Compound	Space group	System	Theory	Result
Hf2GaBi3	P-4m2	-	r2SCAN	EFG tensor eigenvalue Vzz for Hf -4.42 ×10²¹ V/m²; hafnium electric field gradient (EFG) asymmetry parameter 0.90; abs(CQ) for Hf 360 MHz; maximum hafnium nuclear quadrupole resonance (NQR) frequency 70.4 MHz; EFG tensor eigenvalue Vzz for Ga -10.9 ×10²¹ V/m²; gallium electric field gradient (EFG) asymmetry parameter 0.00
cubic Gd₃SiI₃	I4₁32, #214	-	r2SCAN+rVV10	total DOS at the Fermi energy calculated with SOC 0.35 per eV per atom
V9Ga2Sn	Pmmm	-	r2SCAN	average volume per atom 14.3 Å³/atom
orthorhombic Ca₂AuSn₃	Fmmm, #69	119Sn Mössbauer spectroscopy	r2SCAN	site-averaged isomer shift δIS (CaSnO₃ or SnO₂ reference) 1.84 mm/s
MnTh2N3	Immm	-	r2SCAN	average volume per atom 14.4 Å³/atom
cubic GdRh₃C	Pm3̄m, #221	-	PET-OMat-S (machine-learned potential)	average volume per atom 14.7 Å³/atom
tetragonal BaSr₂CaPt	P4/mmm, #123	-	r2SCAN	bare Drude plasma energy 2.82 eV; smallest principal Drude plasma energy ħω_p 2.76 eV; lowest plasmon energy 6.35 eV; localised surface plasmon Q factor (−ε1/ε2) for 633 nm light 1.1; fraction of incident sunlight absorbed by an opaque specimen 42 %; fraction of daylight transmitted by a 10-nm-thick film 61 %
BaBePH	P3m1	(11-20) surface, 17.9 Å film	rVV10+SOC	surface ionization energy 3.82 eV
trigonal SnB₂O₃F₂	P31m, #157	free-standing 2D crystal, 3 layers	r2SCAN+rVV10	energy of cleavage 2.53 J/m2
monoclinic AsSe₂	C2, #5	-	r2SCAN+rVV10	average Bader charge of As 0.56 e; average Bader charge of Se -0.28 e
Ba2GaNbO6	I4/mmm	on the lattice of Sr2GaNbO6	MACE-MPA-0+D3(BJ) (machine-learned potential)	lowest ω_opt(Γ) (< 0 if imaginary) 140.4 cm^-1
BaSm2FeS5	I4/mcm	-	r2SCAN	bulk modulus K 69 GPa